rhombohedral ZnIn2S4 (space group R3m); r2SCAN; net moment per formula unit: 0.00 μB
rooseveltite (BiAsO$_{4}$); r2SCAN; net moment per formula unit: 0.00 μB
XeBr$_{2}$ (space group I4/mmm); r2SCAN+rVV10; net moment per formula unit: 0.00 μB
Mn$_{2}$PbSb (space group P$\bar{6}$m2); r2SCAN; net moment per formula unit: 0.00 μB
Cd4OS3 (space group P-43m); HSE06; net moment per formula unit: 0.00 μB
YIr$_{2}$B$_{2}$C (space group I4/mmm); r2SCAN; net moment per formula unit: 0.00 μB
ZrTiTe$_{4}$ (space group C2/m); r2SCAN+rVV10; net moment per formula unit: 0.00 μB
beta-MnB; r2SCAN; net moment per formula unit: 2.09 μB